| Compound | Symmetry | Theory | Result |
|---|---|---|---|
| CaIrAl₆ | P4/mmm | DFT-r2SCAN | mean net atomic charge of Ca from Bader analysis 1.35 e |
| Tl₄SnS₄ | P2₁/c | r²SCAN+rVV10 | mean net atomic charge of Tl from Bader analysis 0.58 e; mean net atomic charge of Sn from Bader analysis 1.56 e; mean net atomic charge of S from Bader analysis -0.97 e |
| MnSc2VO6 | P1 | r²SCAN+U | mean net atomic charge of Mn from Bader analysis 1.55 e; mean net atomic charge of Sc from Bader analysis 2.10 e; mean net atomic charge of V from Bader analysis 2.18 e; mean net atomic charge of O from Bader analysis -1.32 e |
| Fr3FeCl5 | I4/mcm | r²SCAN+U+rVV10 | mean net atomic charge of Fr from Bader analysis 0.88 e; mean net atomic charge of Fe from Bader analysis 1.30 e; mean net atomic charge of Cl from Bader analysis -0.79 e |
| TbSb | Fm-3m | r²SCAN+rVV10 | mean net atomic charge of Tb from Bader analysis 1.62 e; mean net atomic charge of Sb from Bader analysis -1.62 e |
| Sr₁₀Mg₅W₄MoO₃₀ | P1̄ | DFT-r2SCAN | mean net atomic charge of Sr from Bader analysis 1.64 e; mean net atomic charge of Mg from Bader analysis 1.76 e; mean net atomic charge of W from Bader analysis 3.13 e; mean net atomic charge of Mo from Bader analysis 2.87 e; mean net atomic charge of O from Bader analysis -1.35 e |
| Ni₂InSe₂S | Cc | DFT-r2SCAN | mean net atomic charge of Ni from Bader analysis 0.58 e; mean net atomic charge of In from Bader analysis 1.12 e; mean net atomic charge of Se from Bader analysis -0.69 e; mean net atomic charge of S from Bader analysis -0.89 e |
| BaIn₂Si₃O₁₀ | P2₁/m | DFT-r2SCAN | mean net atomic charge of Ba from Bader analysis 1.67 e; mean net atomic charge of In from Bader analysis 2.06 e; mean net atomic charge of Si from Bader analysis 3.32 e; mean net atomic charge of O from Bader analysis -1.57 e |
| La2NiIn | P4/mmm | DFT-r2SCAN | mean net atomic charge of La from Bader analysis 1.16 e; mean net atomic charge of Ni from Bader analysis -1.30 e; mean net atomic charge of In from Bader analysis -1.01 e |
| Pd₃Zn₃Al₂ | P6̄2m | DFT-r2SCAN | mean net atomic charge of Pd from Bader analysis -1.38 e; mean net atomic charge of Zn from Bader analysis 0.25 e; mean net atomic charge of Al from Bader analysis 1.70 e |
| Li₄GeV₂SiO₁₀ | P4̄m2 | r²SCAN+U | mean net atomic charge of Li from Bader analysis 0.91 e; mean net atomic charge of Ge from Bader analysis 2.47 e; mean net atomic charge of V from Bader analysis 2.15 e; mean net atomic charge of Si from Bader analysis 3.31 e; mean net atomic charge of O from Bader analysis -1.37 e |
| C₁₂H₆Li₂O₄ | P2₁/c | r²SCAN+rVV10 | mean net atomic charge of Li from Bader analysis 0.91 e; mean net atomic charge of H from Bader analysis 0.08 e; mean net atomic charge of C from Bader analysis 0.26 e; mean net atomic charge of O from Bader analysis -1.35 e |